Simulation summary

compound	symmetry	functional	maximum first-shell B–neighbour separation r_max [Å]
V3B4	Immm	r2SCAN	1.756